Calculated properties

Task: estimate the DFT-PBEsol result for rutile SnO2 (space group P42/mnm, tetragonal).
Answer: formation energy from the elements -1.73 eV per atom
As measured, it has a formation enthalpy of -577.6 kJ/mol (298 K).

Task: estimate the DFT-r2SCAN result for Cr2Co21B6 (space group Fm-3m).
Answer: formation energy from the elements -0.08 eV per atom

Q: What does DFT-r2SCAN give for the (01-18) surface plane of La2GaAlO6 (lanthanum gallium aluminum oxide) (space group R-3, rhombohedral)?
A: The surface energy per unit area is 1.44 J/m^2.

Task: estimate the DFT-r2SCAN result for intermetallic YSc2Pt (space group Cmcm, orthorhombic).
Answer: CIE L* 74, color coordinate a* 2, CIE b* 4 and C* 5

Q: What does DFT-r2SCAN give for intermetallic Ca2Cu3Al5 (space group Ibam, orthorhombic)?
A: The ρλ along the worst axis is 16.3 ×10⁻¹⁶ Ω m².

Task: estimate the DFT-HSE06 result for SrCaZnAs2 (space group Cmc21).
Answer: lattice parameter along the a axis 4.285 Å, b-axis lattice constant 16.67 Å, unit-cell parameter c 7.088 Å, ρ 4.500 g cm⁻³, ⟨dNN⟩ 2.755 Å and minimum first-shell distance around As 2.543 Å

Task: estimate the DFT-HSE06 result for a random solid solution of Mg0.875Zn0.125GeAs2 (space group I-42d, tetragonal).
Answer: theoretical Eg (with SOC) 1.34 eV and theoretical bowing parameter b of the energy gap 0.56 eV

Q: What does r2SCAN+rVV10 shifted to the HSE06 gap give for C14H32B2MnO18 (space group P-1, triclinic)?
A: The E_onset (direct absorption, α = 1/μm) is 5.38 eV, the theoretical excess of the optical onset over the energy gap is 1.87 eV, the E_onset (direct absorption, α = 10/μm) is 5.44 eV, the absorption coefficient at 589 nm from direct transitions is 0.00 per μm and the η_max of an ideal 0.5 μm thick solar cell (direct transitions only) is 0.4 %.

Q: What does r2SCAN+U give for RbCuCrF6 (rubidium copper chromium fluoride) (space group C2, monoclinic)?
A: The band-gap shift per unit pressure is -7.3 meV/GPa, the theoretical derivative of the band gap with respect to ln V is 0.33 eV, the theoretical dE_g^dir/d ln V is 0.33 eV, the logarithmic derivative of the magnetic moment with respect to volume is 0.02 and the bulk modulus is 44.8 GPa.

Task: estimate the r2SCAN with HSE06 band edges result for Mg_Cu in wurtzite-stannite Cu2ZnSnS4 (under the most favorable growth conditions for the defect) (remark: further charges may be stable).
Answer: E_form (EF at midgap) 0.53 eV

Task: estimate the vdW-DF2 result for Ir2PtNiAl2 (space group P4mm).
Answer: volume per atom 14.8 Å³/atom

Q: What does r2SCAN with HSE06 band edges give for F_S in nowackiite (Cu6Zn3As4S12) (9b site (0.11, 0.36, 0.74), under growth conditions most favorable to the defect) (remark: further charges may be stable)?
A: The formation energy (charge +1, Fermi level at VBM) is 1.63 eV, the formation energy (charge 0, Fermi level at VBM) is 1.07 eV, the formation energy (charge -1, Fermi level at VBM) is 1.91 eV, the formation energy (charge -2, Fermi level at VBM) is 3.37 eV and the formation energy (charge -3, Fermi level at VBM) is 4.62 eV.